Computed values

Q: What does r²SCAN give for La₂Ti₃O₉ (P4/mmm)?
A: The magnetization M is 0.00 μB/atom.

Q: What does HSE06 give for SnO (P213)?
A: The magnetization M is 0.00 μB/atom.